## C12H8MnN10 (P-1)
r2SCAN+rVV10 results
vibrational entropy (50 K): 68 J/(mol K)
vibrational entropy (100 K): 167 J/(mol K)
vibrational entropy (200 K): 322 J/(mol K)
vibrational entropy (298 K): 450 J/(mol K)
vibrational entropy (600 K): 753 J/(mol K)
vibrational entropy (1000 K): 1051 J/(mol K)

## Ba3CrO6 (Cmc2_1)
r2SCAN results
vibrational entropy (50 K): 45 J/(mol K)
vibrational entropy (100 K): 111 J/(mol K)
vibrational entropy (200 K): 215 J/(mol K)
vibrational entropy (298 K): 291 J/(mol K)
vibrational entropy (600 K): 444 J/(mol K)
vibrational entropy (1000 K): 566 J/(mol K)

## MnIn2F6 (P-1)
r2SCAN+U results
vibrational entropy (50 K): 25.2 J/(mol K)
vibrational entropy (100 K): 79.2 J/(mol K)
vibrational entropy (200 K): 180.9 J/(mol K)
vibrational entropy (298 K): 256.5 J/(mol K)
vibrational entropy (600 K): 404.1 J/(mol K)
vibrational entropy (1000 K): 516.6 J/(mol K)

## Ba2ScIrO6 (Fm-3m)
r2SCAN results
vibrational entropy (50 K): 16 J/(mol K)
vibrational entropy (100 K): 60 J/(mol K)
vibrational entropy (200 K): 152 J/(mol K)
vibrational entropy (298 K): 227 J/(mol K)
vibrational entropy (600 K): 383 J/(mol K)
vibrational entropy (1000 K): 507 J/(mol K)

## HgCd2S3 (Cc)
r2SCAN+rVV10 results
vibrational entropy (50 K): 52.2 J/(mol K)
vibrational entropy (100 K): 103.8 J/(mol K)
vibrational entropy (200 K): 181.8 J/(mol K)
vibrational entropy (298 K): 235.2 J/(mol K)
vibrational entropy (600 K): 336.0 J/(mol K)
vibrational entropy (1000 K): 411.6 J/(mol K)

## La2NHTe (I-4m2)
r2SCAN results
vibrational entropy (50 K): 20.0 J/(mol K)
vibrational entropy (100 K): 56.0 J/(mol K)
vibrational entropy (200 K): 108.5 J/(mol K)
vibrational entropy (298 K): 145.0 J/(mol K)
vibrational entropy (600 K): 219.0 J/(mol K)
vibrational entropy (1000 K): 279.0 J/(mol K)

## La2SiO4Te (Pbcm)
r2SCAN results
vibrational entropy (50 K): 20.0 J/(mol K)
vibrational entropy (100 K): 62.4 J/(mol K)
vibrational entropy (200 K): 136.8 J/(mol K)
vibrational entropy (298 K): 194.4 J/(mol K)
vibrational entropy (600 K): 313.6 J/(mol K)
vibrational entropy (1000 K): 410.4 J/(mol K)

## CaRuF6 (R-3)
r2SCAN results
vibrational entropy (50 K): 25.6 J/(mol K)
vibrational entropy (100 K): 68.8 J/(mol K)
vibrational entropy (200 K): 148.8 J/(mol K)
vibrational entropy (298 K): 211.2 J/(mol K)
vibrational entropy (600 K): 337.6 J/(mol K)
vibrational entropy (1000 K): 436.0 J/(mol K)

## BaIrO3 (C2/c)
r2SCAN results
vibrational entropy (50 K): 14.5 J/(mol K)
vibrational entropy (100 K): 43.0 J/(mol K)
vibrational entropy (200 K): 93.0 J/(mol K)
vibrational entropy (298 K): 131.5 J/(mol K)
vibrational entropy (600 K): 210.0 J/(mol K)
vibrational entropy (1000 K): 271.5 J/(mol K)

## Sr4SbNTe (Cmcm)
r2SCAN+rVV10 results
vibrational entropy (50 K): 45.5 J/(mol K)
vibrational entropy (100 K): 119.0 J/(mol K)
vibrational entropy (200 K): 219.8 J/(mol K)
vibrational entropy (298 K): 284.2 J/(mol K)
vibrational entropy (600 K): 403.2 J/(mol K)
vibrational entropy (1000 K): 491.4 J/(mol K)

## β-SrCN2
r2SCAN results
vibrational entropy (50 K): 8.0 J/(mol K)
vibrational entropy (100 K): 26.4 J/(mol K)
vibrational entropy (200 K): 60.4 J/(mol K)
vibrational entropy (298 K): 86.4 J/(mol K)
vibrational entropy (600 K): 140.4 J/(mol K)
vibrational entropy (1000 K): 185.6 J/(mol K)

## Ni(O2)2F2 (Pca2_1)
r2SCAN+rVV10 results
vibrational entropy (50 K): 26.6 J/(mol K)
vibrational entropy (100 K): 70.0 J/(mol K)
vibrational entropy (200 K): 142.8 J/(mol K)
vibrational entropy (298 K): 196.0 J/(mol K)
vibrational entropy (600 K): 301.0 J/(mol K)
vibrational entropy (1000 K): 384.3 J/(mol K)

## SrAlH5 (Pbcm)
r2SCAN results
vibrational entropy (50 K): 7.7 J/(mol K)
vibrational entropy (100 K): 24.5 J/(mol K)
vibrational entropy (200 K): 54.6 J/(mol K)
vibrational entropy (298 K): 80.5 J/(mol K)
vibrational entropy (600 K): 151.2 J/(mol K)
vibrational entropy (1000 K): 223.3 J/(mol K)

## luzonite-type In0.25Ga0.75P
r2SCAN results
vibrational entropy (50 K): 5.0 J/(mol K)
vibrational entropy (100 K): 16.4 J/(mol K)
vibrational entropy (200 K): 37.8 J/(mol K)
vibrational entropy (298 K): 54.4 J/(mol K)
vibrational entropy (600 K): 86.8 J/(mol K)
vibrational entropy (1000 K): 111.8 J/(mol K)

## TlScSe2 (R-3m)
r2SCAN+rVV10 results
vibrational entropy (50 K): 32.0 J/(mol K)
vibrational entropy (100 K): 74.0 J/(mol K)
vibrational entropy (200 K): 132.8 J/(mol K)
vibrational entropy (298 K): 170.4 J/(mol K)
vibrational entropy (600 K): 238.8 J/(mol K)
vibrational entropy (1000 K): 289.2 J/(mol K)

## Ba5Re3O15Cl (P6_3cm)
r2SCAN results
vibrational entropy (50 K): 86 J/(mol K)
vibrational entropy (100 K): 233 J/(mol K)
vibrational entropy (200 K): 463 J/(mol K)
vibrational entropy (298 K): 638 J/(mol K)
vibrational entropy (600 K): 998 J/(mol K)
vibrational entropy (1000 K): 1291 J/(mol K)

## MnN4H8Cl2 (C2/m)
r2SCAN+rVV10 results
vibrational entropy (50 K): 21 J/(mol K)
vibrational entropy (100 K): 66 J/(mol K)
vibrational entropy (200 K): 148 J/(mol K)
vibrational entropy (298 K): 212 J/(mol K)
vibrational entropy (600 K): 354 J/(mol K)
vibrational entropy (1000 K): 489 J/(mol K)

## C11b Ti2Pd
r2SCAN results
vibrational entropy (50 K): 7.8 J/(mol K)
vibrational entropy (100 K): 28.8 J/(mol K)
vibrational entropy (200 K): 66.6 J/(mol K)
vibrational entropy (298 K): 93.0 J/(mol K)
vibrational entropy (600 K): 143.4 J/(mol K)
vibrational entropy (1000 K): 181.2 J/(mol K)

## Li8Bi2PdO10 (C2/m)
r2SCAN results
vibrational entropy (50 K): 21 J/(mol K)
vibrational entropy (100 K): 86 J/(mol K)
vibrational entropy (200 K): 250 J/(mol K)
vibrational entropy (298 K): 397 J/(mol K)
vibrational entropy (600 K): 718 J/(mol K)
vibrational entropy (1000 K): 974 J/(mol K)

## orthorhombic AgGaS2
r2SCAN results
vibrational entropy (50 K): 23.2 J/(mol K)
vibrational entropy (100 K): 53.6 J/(mol K)
vibrational entropy (200 K): 102.0 J/(mol K)
vibrational entropy (298 K): 136.8 J/(mol K)
vibrational entropy (600 K): 203.2 J/(mol K)
vibrational entropy (1000 K): 253.2 J/(mol K)
lab value: AgGaS2 (I-42d): standard entropy 145.1 J/(mol K) (298 K, EMF)

## Al2GeSe (I-42d)
r2SCAN results
vibrational entropy (50 K): 11.2 J/(mol K)
vibrational entropy (100 K): 36.8 J/(mol K)
vibrational entropy (200 K): 82.4 J/(mol K)
vibrational entropy (298 K): 116.4 J/(mol K)
vibrational entropy (600 K): 182.0 J/(mol K)
vibrational entropy (1000 K): 232.0 J/(mol K)

## ordered ZnSn0.5Ge0.5P2 (I-4)
r2SCAN results
vibrational entropy (50 K): 10.4 J/(mol K)
vibrational entropy (100 K): 34.0 J/(mol K)
vibrational entropy (200 K): 77.6 J/(mol K)
vibrational entropy (298 K): 110.8 J/(mol K)
vibrational entropy (600 K): 176.0 J/(mol K)
vibrational entropy (1000 K): 226.0 J/(mol K)

## Cs2UO4 (I4/mmm)
r2SCAN results
vibrational entropy (50 K): 33.6 J/(mol K)
vibrational entropy (100 K): 84.7 J/(mol K)
vibrational entropy (200 K): 165.2 J/(mol K)
vibrational entropy (298 K): 222.6 J/(mol K)
vibrational entropy (600 K): 335.3 J/(mol K)
vibrational entropy (1000 K): 422.1 J/(mol K)
lab value: standard entropy 219.66 J/(mol K) (single crystal, 298.15 K, adiabatic calorimetry)

## AlPSeS3 (P1)
r2SCAN results
vibrational entropy (50 K): 18.0 J/(mol K)
vibrational entropy (100 K): 52.2 J/(mol K)
vibrational entropy (200 K): 112.8 J/(mol K)
vibrational entropy (298 K): 159.6 J/(mol K)
vibrational entropy (600 K): 254.4 J/(mol K)
vibrational entropy (1000 K): 328.8 J/(mol K)